Compound & Space group & Case & Method & Result \\
\hline
Al2CoSc & Fm-3m & - & r2SCAN & net moment 0.00 μB per atom \\
BrFGe & Pna2_1 & - & r2SCAN+rVV10 & volume 23.0 Å³ per atom \\
AlBN2 & R3m & -1.6% equibiaxial strain in (0001) & optB88-vdW & calculated band gap 3.33 eV \\
CrNaO2 & Fd-3m & - & r2SCAN & net moment 0.00 μB per atom \\
CsSrBr3 & I4/mcm & - & r2SCAN+rVV10 & calculated band gap 5.12 eV \\
W2MoN3 & Amm2 & +3% biaxial strain in the (010) plane, other dimensions held & PBE & calculated band gap 0.00 eV \\
Zr2CP & P-3m1 & - & PET-OMat-S (machine-learned potential) & elastic constant C44 94.35 GPa; Poisson's ratio (Hill average) 0.279; longitudinal speed of sound in a polycrystal 6.749 km/s; transverse speed of sound in a polycrystal 3.736 km/s; elastic Debye temperature 495.3 K \\
S2ScTl & P6_3/mmc & +2.4% equibiaxial strain in (10-10) & PW91 & hole mass (harmonic mean over directions) 0.364 m_e \\